Computed values

Ba2ZnZrS5 (barium zinc zirconium sulfide) (Cmc2_1, No. 36) | HSE06 hybrid DFT | calculated band gap: 1.8 eV
Co3In4 intermetallic (R-3m, No. 166) | r2SCAN meta-GGA (remark: With all its spins parallel, the crystal lies 15 meV per spin above this order in r2SCAN, which is far more than in the model. So its spins don't follow the model, and none of these values can be relied on) | Curie Weiss temperature: 203 K